Computed values

Q: What does r2SCAN+rVV10 give for tetragonal yttrium phosphate (100) with a trigonal zirconium ditelluride (0001) overlayer?
A: The smallest cross-interface atomic separation is 3.11 angstrom and the interface dipole barrier is -0.02 eV.

Task: estimate the HSE result for BiC₃N₃H₆S₆ (#2).
Answer: calculated minimum direct band gap 3.32 eV, calculated energy gap including spin-orbit interaction 2.69 eV and calculated minimum vertical band gap in the presence of SOC 2.78 eV